1. Sr3Al3TaSi2O14 [P321]: r2SCAN+U, at the ground state's structure estimated depth of the Ce³⁺ 5d level below the conduction band edge 0.99 eV
2. KLuO₂ [R-3m, No. 166]: PBEsol, at the ground state's structure estimated depth of the Ce³⁺ 5d level below the conduction band edge 0.41 eV
3. Ba(SCN)Cl [P2₁/m, No. 11]: r2SCAN+U, at the ground state's structure estimated depth of the Ce³⁺ 5d level below the conduction band edge 1.45 eV
4. La₃Si₆N₁₁ [P4bm, No. 100]: r2SCAN+U, at the ground state's structure estimated depth of the Ce³⁺ 5d level below the conduction band edge 0.56 eV